Calculated properties

Compound	Space group	Method	Remark	Magnetic moment [μB/formula unit]
KNb4O5F	P4/mmm	r2SCAN meta-GGA	-	0.00
Mn4N	Pm-3m	r2SCAN meta-GGA	-	14.11
CdCN2	R-3m	HSEsol	-	0.00
SrSnTeO6	P312	HSE06 hybrid DFT	-	0.00
Fe3Pt	P2/m	DFT-LDA	another spin order may be lower	8.22
Ni2Fe3Co2	Imm2	r2SCAN meta-GGA	doubtful: it relaxed to a cell whose proportions differ from the given one's by over 8%; another spin order may be lower	13.69
Ag2MnSe2O8	C2/c	r2SCAN meta-GGA	-	0.00
GaTe	P63/mmc	HSE06 hybrid DFT	-	0.00